First-principles data

Nb3C2N [P63/mmc] was studied in DFT-r2SCAN, where its volume of the conventional unit cell equals 134.4 Å³ and its number of atoms in the cell equals 12.

Al3Mn [P42/mnm] was studied in MACE-MPA-0 (machine-learned potential), where its volume of the conventional unit cell equals 258.2 Å³ and its number of formula units Z equals 4.

GaCs2H4F [P4/mmm] was studied in DFT-HSE06, where its volume of the conventional unit cell equals 165.3 Å³ and its number of formula units Z equals 1.

indium(I) iodide [Cmcm] was studied in PET-MAD (a learned potential that was trained on r²SCAN), at its own relaxed structure and not DFT's, where its volume of the conventional unit cell (8 atoms) equals 297.4 Å³.